DFT results

formula & space group & theory & surface energy of the lowest termination of the easiest face [J/m²] \\
\hline
Ba2Ti3TaAs4O2 & Pmma & r²SCAN & 0.62 \\